Compound & Symmetry & Theory & Remark & Result \\
\hline
Ta$_4$Au & Fmmm & DFT (r2SCAN) & - & volume of the conventional unit cell 356.6 Å³; number of atoms in the cell 20; volume per atom 17.83 Å³ \\
InTe & P63/mmc & PBE+D3 & - & unit cell volume 289.2 Å³; number of formula units Z 4 \\
Ti$_4$WC$_5$ & R$\bar{3}$m & MACE-MPA-0 (machine-learned potential) & - & cell volume V (hexagonal axes) 305.8 Å³; number of formula units Z 3; volume per atom 10.19 Å³ \\
SnNbGe$_2$ & Pmm2 & MACE-MPA-0 (machine-learned potential) & doubtful: it relaxed to a cell whose proportions differ from the given one's by over 8% & volume of the conventional unit cell (4 atoms) 96.12 Å³ \\
hexagonal GST147 & - & rev-vdW-DF2 & - & conventional cell volume 380.6 Å³; number of atoms in the cell 12 \\
MgSn$_2$O$_5$ & Cmcm & rigid-ion Morse (force field) & - & cell volume (32 atoms) 415.6 Å³; volume per atom 12.99 Å³ \\
wurtzite InP & P63mc & DFT (r2SCAN) & - & cell volume V 102.9 Å³; number of formula units Z 2 \\
MgCdSe2 & P3m1 & PET-MAD-S 1.6+D3(BJ) (machine-learned potential) & - & volume of the conventional unit cell 108.3 Å³; number of formula units Z 1 \\
Cu$_3$ZnS$_4$ & P$\bar{4}$3m & DFT (r2SCAN) & - & unit cell volume (8 atoms) 142.5 Å³ \\
CuOsO$_4$ & Cmmm & hybrid DFT (HSE06) & - & cell volume V (Z = 2) 126.7 Å³; volume per atom 10.56 Å³ \\
Ti4TaV3Mn2 & Amm2 & r2SCAN+SOC & - & unit cell volume 290.0 Å³; number of atoms in the cell 20 \\
YCu$_3$O$_6$ & P$\bar{1}$ & DFT (r2SCAN) & - & volume of the unit cell (Z = 4) 451.2 Å³ \\
Fe$_3$CoB$_2$ & Fmm2 & MACE-MPA-0 (machine-learned potential) & - & cell volume V 213.8 Å³; number of atoms in the cell 24; volume per atom 8.908 Å³ \\
ZrNb$_2$N$_3$ & P4/nmm & r2SCAN+SOC & - & unit cell volume (12 atoms) 134.4 Å³ \\
Cu$_6$SnWSeS$_7$ & R3m & r2SCAN+SOC & - & conventional cell volume (hexagonal axes, 48 atoms) 970.0 Å³ \\
CaMnF$_6$ & R$\bar{3}$m & N12 & - & volume of the unit cell (hexagonal axes) 273.6 Å³; number of formula units Z 3 \\
germanium & C2/m & DFT-PBEsol & - & volume of the unit cell 380.3 Å³; number of atoms in the cell 16 \\
MgAl$_4$Te$_7$ & Imm2 & HSEsol & - & unit cell volume (Z = 2) 758.6 Å³; volume per atom 31.61 Å³ \\
LiCuGe & P4/nmm & DFT (r2SCAN) & - & volume of the unit cell (6 atoms) 94.44 Å³; volume per atom 15.74 Å³ \\
Zr$_3$TaW$_8$ & P3m1 & DFT-PBEsol & - & unit cell volume 214.5 Å³; number of atoms in the cell 12 \\
TiTaSe$_4$ & C2/m & r2SCAN+rVV10 & - & unit-cell volume 265.7 Å³; number of formula units Z 2 \\
MgCoGe & Pnma & DFT (r2SCAN) & - & unit-cell volume (Z = 4) 175.3 Å³ \\
SnSi3Se8 & P-4 & DFT-PBEsol & - & cell volume 322.2 Å³; number of formula units Z 1 \\
Zr4Ni5Pt3Sn4 & P-43m & PET-OMat-S (machine-learned potential) & - & volume of the unit cell 269.2 Å³; number of atoms in the cell 16; volume per atom 16.83 Å³ \\